With HSE06, we obtain for Pt substituting for Co (site 2 of 2) in Co6Hf2ZrSi6 [C2/m] (1 in 12) a D(E) averaged from about 0.4 eV below to about 0.4 eV above EF of 0.297 states/eV per atom.
Calculations on LiAlTe2 [P-3m1] with PBEsol yield a lowest ω_opt(Γ) (< 0 if imaginary) of 95.10 cm^-1, an average electronic part of the relative permittivity of 11.12 and an isotropically averaged refractive index n(λ → ∞) of 3.335.
Calculations on SrIn3 [Cmcm, No. 63] with r2SCAN yield a mean atoms-in-molecules (AIM) basin volume for Sr of 21.3 Å3 and a mean atoms-in-molecules (AIM) basin volume for In of 31.3 Å3.
Calculations on amorphous Pb48Te52 oxide with r2SCAN+rVV10 (remark: a learned potential made the glass) yield a Cahill-Watson-Pohl minimum thermal conductivity at T = 300 K of 0.37 W/m-K, a glass-limit thermal conductivity from Cahill's formula for T ≫ ΘD of 0.38 W/m-K, a speed of sound (longitudinal) of 2.34 km/s and a transverse sound velocity of 1.23 km/s.